Simulation summary

BaNi (R-3m) by r2SCAN+rVV10 → magnetization M 0.00 μ_B/atom
C14 Fe2Mo by r2SCAN → unscreened Drude plasma frequency ħω_p 3.07 eV, lowest-energy plasmon 9.67 eV, solar absorptance of an opaque sample 38 %, visible transmittance T_vis at a film thickness of 10 nm 12 %, width of the hyperbolic frequency range 0.00 eV, interband ε2 averaged over 800–2500 nm 48
Ca2MgRuO6 (P21/c), (010) surface, ending in O over O by r2SCAN → half the trace of the surface stress tensor (tensile positive) -0.8 N/m
Co5Pt4 (I4/mmm, #139) by LDA → DOS within ~0.2 eV of EF 1.075 states/eV per atom, spin polarisation near the Fermi level -55.24 %, highest spin magnetic moment among all atomic sites 1.876 μB
AgF6Ti (C2/m, #12) by r2SCAN+rVV10 → ΔE to next VB (same spin) 0.15 eV
Cu5Pt4 (I4/mmm, #139) by WC → DOS within ~0.2 eV of EF 0.736 states/eV per atom
B6WZr2 (P6/mmm, #191) by r2SCAN → DOS at the Fermi level 0.26 per eV per atom
Ge2KO6Tl (C2/c, #15) by r2SCAN → energy above the convex hull 22 meV/atom, E_coh 4.39 eV/atom, mass per unit volume 5.76 g/cm^3, formation energy with SOC -1.610 eV/atom
Rb5AuO2Te (P4/mmm) by r2SCAN+rVV10 → computed band-gap energy 1.23 eV
calcium tungstate (CaWO4) (I41/a, #88) by vdW-DF3-opt2 → sound velocity, longitudinal 4.61 km/s, shear-wave speed 2.41 km/s, θ_Debye 339 K [measured: longitudinal speed of sound 4.553 km/s (tetragonal, 295 K, Hill average of measured adiabatic single-crystal elastic constants), transverse speed of sound 2.472 km/s (tetragonal, 293 K, Hill average of single-crystal elastic constants), Debye temperature 348.1 K (tetragonal, 295 K, from elastic constants, Hill average of single-crystal elastic constants)]
CdMg5S6, (010) thin film, about 11 Å thick ({110} on the underlying cubic axes) by HSE06 → computed smallest valence-to-conduction band gap at the same k-point 2.441 eV
Pt2CuAu (R-3m) by r2SCAN → unscreened Drude plasma frequency ħω_p 7.01 eV, smallest eigenvalue of the unscreened plasma frequency tensor 5.89 eV, lowest-energy plasmon 23.10 eV, plasmonic quality factor −ε1/ε2 at 633 nm 0.66, solar absorptance of an opaque sample 29 %, visible transmittance T_vis at a film thickness of 10 nm 24 %
Na2In (C2221) by r2SCAN → formation energy -0.18 eV/atom
CoPd2PtTe6 (R-3), at 2 GPa by AM05 → computed band-gap energy 0.00 eV
niobium dioxide (NbO2) (P21/c, #14) by r2SCAN+SOC (remark: The undoped crystal's own electrons and holes change the coefficient by 10 μV/K or more up to 10¹⁹ per cm³ at 600 K and up to 10²⁰ at 900 K, and the second set's often at heavier doping and lower temperature too. Those values, of which some even have their sign reversed, hang on the gap, and on giving electrons and holes the same relaxation time. r2SCAN usually makes a gap too narrow. HSE06 gives these bands a gap of 1.16 eV) → Seebeck coefficient α at 300 K without doping -432 uV/K, Seebeck coefficient α at 600 K without doping -288 uV/K, Seebeck coefficient α at 900 K without doping -240 uV/K
CaIrPtSn4Sr (Amm2, #38) by HISS → computed band-gap energy 0.00 eV
cubic InSb(111)A grown on orthorhombic PbBr2(001) by r2SCAN+rVV10 → d_min (film–substrate) 2.66 Å
HfIr12Sc3 (P4/mmm, #123) by r2SCAN → asymmetry parameter η of the Hf EFG tensor 0.00
Cs4F12Mn2Pd (I41/amd, #141) by r2SCAN+SOC → orbital moment μL of Mn for spins parallel to the a axis -0.014 μB
Bi10Te3 (R-3m) by r2SCAN+rVV10 → shear modulus 18.6 GPa, tensile modulus 47.2 GPa, Poisson's ratio ν 0.27, mass per unit volume 8.94 g/cm^3, bulk modulus B 31.2 GPa, universal elastic anisotropy (AU) 2.4
Cu2HgS3SiTe (Cm, #8) by HSE06 → ε∞ 7.76, refractive index 2.79, refractive index anisotropy (Δn) 0.210, normal-incidence reflectance below the band gap 0.222, αel 28.1 Å³ per formula unit
AsCsTe (P-421c, #114) by r2SCAN+rVV10 → formation energy -0.70 eV/atom
SrTiO3, N migration by the vacancy mechanism, tetragonal, on O's site, paired with a vacancy of O, charge +1 by CCSD(T) embedded in RPA+ (remark: The test that the top is a first-order saddle didn't settle; this method missed its lab check) → 3D migration barrier 1.34 eV
CuSTeY (P21/c, #14), (010) facet, 11.0 Å film by r2SCAN → conduction band minimum below the vacuum level 4.60 eV
Nb2NiRuSn2 (I-42d, #122), Ga dopant on a Sn site, in the growth that favours it most by r2SCAN with HSE06 band edges → E_form (EF at midgap) 0.95 eV
MgN4NiTh2 (Pmm2, #25) by PBEsol → frequency of the lowest Γ-point optical mode (negative values denote imaginary frequencies) 72.62 cm^-1
NaBaIrF6 (P312) by r2SCAN → number of electrons in occupied 5p states per Ba atom 5.9, DOS-weighted average of E − E_VBM over occupied Ba 5p states -11.89 eV, number of electrons in occupied 5d states per Ir atom 7.0, DOS-weighted average of E − E_VBM over occupied Ir 5d states -1.73 eV, number of electrons in occupied 2p states per F atom 5.7, DOS-weighted average of E − E_VBM over occupied F 2p states -4.92 eV
AgLiPu2Se4 (P2/m, #10) by r2SCAN → number of electrons in occupied 4d states per Ag atom 9.9, DOS-weighted average of E − E_VBM over occupied Ag 4d states -3.85 eV, number of electrons in occupied 6d states per Pu atom 2.0, number of electrons in occupied 5f states per Pu atom 5.3, DOS-weighted average of E − E_VBM over occupied Pu 5f states -0.92 eV, number of electrons in occupied 4p states per Se atom 4.6
Zr3PtPdNiAl3 (P-62m) by MACE-MPA-0 (machine-learned potential) → shear modulus (VRH average) 42.53 GPa, VRH-averaged elastic modulus E 115.3 GPa, maximum zone-centre phonon frequency ω_max of the modelled cell 317.5 cm^-1, energy relative to the P-6 ordering -0.299 meV/atom, VRH Poisson's ratio 0.355, polycrystalline longitudinal sound velocity 4.987 km/s
YNi5Ga7 (Imm2) by r2SCAN → formation energy -0.46 eV/atom
NbPt2 (Immm, #71), gap: HSE06 by Meep, on r2SCAN → reticle-induced offset in best focus between two pitches 9.4 nm, dense L/S contrast of the mask 93.0 %
In2GaBP4 (Pm), As substituting for P (site 4 of 4), 1 in 16 by HSE06 → substitution energy -0.27 eV